First-principles data

Q: What does r2SCAN give for GaHf₃N₂ (P-6m2)?
A: The bulk modulus is 197 GPa.

Q: What does r2SCAN+rVV10 give for Co₂CuSnGe (P-6m2)?
A: The bulk modulus is 143 GPa.

Q: What does PBEsol give for CaAgCl₃ (P-31m)?
A: The bulk modulus is 20 GPa.

Task: estimate the SevenNet-l3i5 (machine-learned potential) result for dilithium metasilicate (Li₂SiO₃) (Cc).
Answer: bulk modulus 67 GPa

Task: estimate the PBEsol result for Sr₃MgSe₄ (P4/mmm).
Answer: bulk modulus 48 GPa

Q: What does r2SCAN give for SrPbHgO₂Cl₂ (Cm)?
A: The bulk modulus is 43 GPa.

Q: What does r2SCAN give for Ti₂NbB₄ (Imm2)?
A: The bulk modulus is 251 GPa.

Task: estimate the r2SCAN result for Cu₆AlSn (Pmm2).
Answer: bulk modulus 138 GPa